Simulation summary

| crystal | symmetry | theory | result |
|---|---|---|---|
| PtPd2Al | Fmmm, #69 | vdW-DF-cx | volume of the conventional unit cell 463.9 Å³; number of formula units Z 8; volume per atom 14.50 Å³ |
| BaAlGe | P-6m2, #187 | PBE+D3(BJ) | volume of the conventional unit cell (Z = 1) 83.10 Å³ |